B1 strontium sulfide, under uniaxial strain of +2.4% in the [111] direction; DFT (PBEsol); min. optical phonon freq. at Γ (imag. as negative) 179.7 1/cm; mean phonon thermal conductivity κph at a temperature of 300 K 11.24 W/(m K); lattice thermal conductivity perpendicular to the c axis at 300 K 11.32 W/(m K); c-axis κ_lat at 300 K 11.10 W/(m K); average lattice thermal conductivity of the isotopically pure crystal at 300 K 11.33 W/(m K)
LiSbTe₂ (space group #166); DFT (PBEsol); C33 50.19 GPa; C44 22.49 GPa; VRH Poisson's ratio 0.244; speed of sound (longitudinal, polycrystalline) 3.328 km s⁻¹; vt (polycrystal) 1.938 km s⁻¹; Debye temperature from elastic constants 212.4 K
Sr₄Zr₃(CN₂)₁₀ (space group #17); DFT (r2SCAN); net spin moment 0.00 μB/atom
magnesium germanium nitride (MgGeN₂) (space group #166); DFT (PBEsol) (remark: without LO-TO splitting); maximum zone-center phonon frequency (no LO-TO splitting) 670 1/cm